Computed values

crystal	symmetry	theory	result
Cd₂Zn₃Al	#166	N12	unit cell volume (hexagonal axes) 318.6 Å³; number of formula units Z 3
TaZnGa₂	#123	BEEF-vdW	conventional cell volume 63.64 Å³; number of formula units Z 1
half-Heusler LiZnAs	F-43m	PET-OMat-S (machine-learned potential)	conventional cell volume (12 atoms) 212.1 Å³
Mo₂ReS₅Se	#8	LDA	unit cell volume (Z = 2) 308.4 Å³